First-principles data

## Ca<sub>2</sub>SSe (P-6m2, No. 187)
MACE-MPA-0 (machine-learned potential) results
cell volume V (4 atoms): 122.5 Å³

## In<sub>4</sub>Rh<sub>2</sub>Zr<sub>5</sub> (Pbam, No. 55)
r2SCAN results
volume of the unit cell (22 atoms): 452.3 Å³
volume per atom: 20.56 Å³

## Zr<sub>4</sub>N<sub>3</sub> (Cmmm, No. 65)
r2SCAN results
cell volume: 193.9 Å³
number of formula units Z: 2

## NbY<sub>2</sub>S<sub>5</sub> (C2/c, No. 15)
r2SCAN+rVV10 results
conventional cell volume: 661.4 Å³
number of atoms in the cell: 32

## germanium disulfide (P4<sub>2</sub>/nmc, No. 137)
r2SCAN+D4 results
unit cell volume: 134.1 Å³
number of formula units Z: 2
volume per atom: 22.35 Å³

## Li<sub>12</sub>BiFe<sub>4</sub>O<sub>32</sub>H<sub>4</sub>P<sub>7</sub> (P1, No. 1)
r2SCAN+U results
cell volume (60 atoms): 606.0 Å³
volume per atom: 10.10 Å³

## GaCu<sub>4</sub>Gd (F-43m, No. 216)
PET-OMat-S (machine-learned potential) results
volume of the conventional unit cell (24 atoms): 363.4 Å³

## PuK<sub>2</sub>CsCl<sub>6</sub> (R3, No. 146)
r2SCAN+U results
conventional cell volume (hexagonal axes, Z = 3): 1106 Å³
volume per atom: 36.87 Å³

## Hg<sub>2</sub>Cd<sub>2</sub>S<sub>3</sub>Se (Pmm2, No. 25)
SCAN results
cell volume V: 210.3 Å³
number of atoms in the cell: 8
volume per atom: 26.29 Å³

## NbRh7 (Fm-3m)
GFN1-xTB (tight binding) results
unit cell volume: 449.9 Å³
number of atoms in the cell: 32

## calcium metasilicate (Cmcm, No. 63)
PET-MAD-S 1.6 (machine-learned potential) results
unit cell volume: 187.5 Å³
number of formula units Z: 4

## Co2SiP (P21/c)
r2SCAN results
conventional cell volume (16 atoms): 180.8 Å³
volume per atom: 11.30 Å³